Compound	Space group	Case	Functional	Result
LiCo<sub>4</sub>Mn<sub>5</sub>Al<sub>5</sub>P<sub>5</sub>N<sub>20</sub>	#82	-	r2SCAN	largest atomic moment 3.71 μB; magnetisation 0.34 T; size of the spin polarisation at Fermi level 100 %; lead of parallel spins over the best other order -270 meV per magnetic atom
HfAu<sub>4</sub>Zn<sub>3</sub>	#65	-	SCAN	density of states within about 0.4 eV of the Fermi level 0.372 states/eV per atom
HfZrZnAl	#119	-	r2SCAN	resistivity times mean free path along worst axis 24.9 ×10⁻¹⁶ Ω m²
TaMnFeGe	F-43m	-	r2SCAN	elastic constant (C11) 437 GPa; elastic constant (C12) 160 GPa; elastic constant (C44) 137 GPa
Gd2AlGe2	C2/c	-	r2SCAN	elastic constant (C44) 57.7 GPa; elastic constant (C55) 55.0 GPa; elastic constant (C66) 45.6 GPa; elastic constant (C15) 2.6 GPa; elastic constant (C25) -3.4 GPa; elastic constant (C35) 6.1 GPa
LiNdTi<sub>2</sub>O<sub>6</sub>	#26	-	r2SCAN	powder d 10.3 pm/V; largest d with pump and harmonic polarised alike 18.2 pm/V; Miller ratio 0.143 pm/V
K<sub>3</sub>ScCl<sub>6</sub>	#148	+0.8% [0001] uniaxial strain	r2SCAN	calculated band gap 4.67 eV
Ag2Cr2O7	P-1	-	r2SCAN	mean Bader charge (Ag) 0.90 e; mean Bader charge (Cr) 2.16 e; mean Bader charge (O) -0.87 e
CsVMo<sub>2</sub>O<sub>8</sub>	#164	-	r²SCAN+U	distance to the next valence band of its spin 0.07 eV
Ca<sub>2</sub>Ir(101) surface	#140	-	r2SCAN	work function 2.97 eV
Y<sub>3</sub>TaO<sub>7</sub>(110) (C222<sub>1</sub>) on a HfSe<sub>2</sub>(0001) (P-3m1) substrate	-	-	r²SCAN+rVV10 with HSE06 band edges	valence offset (film less substrate) -2.60 eV; conduction offset (film less substrate) 1.47 eV
NaCaPt<sub>6</sub>Cu<sub>2</sub>B<sub>2</sub>(0001) surface	#191	-	r2SCAN	work function 3.65 eV